Calculations on beta-Li3N with DFT-PBE yield a cell volume V of 69.12 Å³ and a number of atoms in the cell of 8.
With PET-OMat-S (machine-learned potential), we obtain for tetragonal LaCo2Ga2 (P4/nmm) a unit cell volume (10 atoms) of 174.0 Å³.
With r²SCAN+rVV10, we obtain for Cs2Al2SiAs4 (Ibam) a unit cell volume of 1010 Å³ and a number of formula units Z of 4.
With DFT-r2SCAN, we obtain for cubic NaMnH3 (Pm-3m) a conventional cell volume (5 atoms) of 49.30 Å³.
With DFT-r2SCAN, we obtain for K2NaTlV2O6F2 (P-3m1) a unit cell volume (14 atoms) of 229.0 Å³ and a volume per atom of 16.36 Å³.
With DFT-PBEsol, we obtain for W3Mo2Si10 (C2/m) a volume of the unit cell (30 atoms) of 400.3 Å³ and a volume per atom of 13.34 Å³.
Calculations on rhombohedral Ge5Si5C4 (R3m) with MACE-MPA-0 (machine-learned potential) yield a unit cell volume (hexagonal axes) of 647.6 Å³, a number of formula units Z of 3 and a volume per atom of 15.42 Å³.
With DFT-r2SCAN, we obtain for monoclinic BaCa3Pd (Cm) a unit cell volume (20 atoms) of 800.2 Å³ and a volume per atom of 40.01 Å³.
With r²SCAN+U, we obtain for triclinic Mn5Ti(PO4)6 (P1) a cell volume (36 atoms) of 438.1 Å³ and a volume per atom of 12.17 Å³.
With DFT-PBEsol, we obtain for rhombohedral AgTaS3 (R3c) a unit cell volume (hexagonal axes) of 588.3 Å³, a number of formula units Z of 6 and a volume per atom of 19.61 Å³.
With r²SCAN+rVV10, we obtain for monoclinic C6H18Cl2O6P2Pd (Cc) a unit cell volume of 1427 Å³, a number of formula units Z of 4 and a volume per atom of 10.19 Å³.
Calculations on orthorhombic Na3ZnAlO4 (I222) with DFT-r2SCAN yield a unit cell volume (Z = 2) of 257.8 Å³ and a volume per atom of 14.32 Å³.
With DFT-r2SCAN, we obtain for orthorhombic Sr4Ga3Ge (Pmm2) a volume of the conventional unit cell of 244.8 Å³, a number of atoms in the cell of 8 and a volume per atom of 30.60 Å³.
With PET-OMat-S (machine-learned potential), we obtain for In2Al2AsPBi2 (Cmm2) a cell volume of 485.7 Å³ and a number of formula units Z of 2.
Calculations on half-Heusler YAuSn with DFT-PBEsol yield a volume of the unit cell of 292.1 Å³ and a number of formula units Z of 4.
Calculations on orthorhombic YGe3 (Cmcm) with DFT-PBEsol yield a volume of the unit cell of 320.3 Å³, a number of atoms in the cell of 16 and a volume per atom of 20.02 Å³.
With DFT-HSE06, we obtain for orthorhombic K2TlBr3 (Immm) a volume of the unit cell (Z = 2) of 451.0 Å³.
With PET-OMat-S (machine-learned potential), we obtain for monoclinic Ca2Ge3 (C2/m) a unit cell volume of 248.3 Å³ and a number of formula units Z of 2.
Calculations on cubic Cs2YAgF6 (Fm-3m) with DFT-r2SCAN yield a unit cell volume (40 atoms) of 784.1 Å³.
With DFT (LDA), we obtain for tetragonal KNaLiVTe4 (I-4) a volume of the unit cell of 497.7 Å³ and a number of formula units Z of 2.
Calculations on NaCaPt4 (F-43m) with DFT-r2SCAN yield a unit-cell volume of 434.4 Å³ and a number of formula units Z of 4.
With DFT-r2SCAN, we obtain for orthorhombic GdRe4GeSi (Amm2) a unit cell volume of 238.3 Å³ and a number of atoms in the cell of 14.
With DFT-r2SCAN, we obtain for triclinic LiPa9O20 (P-1) a unit cell volume (Z = 1) of 402.0 Å³.
Calculations on orthorhombic NbMo (Cmmm) with DFT-PBEsol yield a unit cell volume (Z = 2) of 65.05 Å³.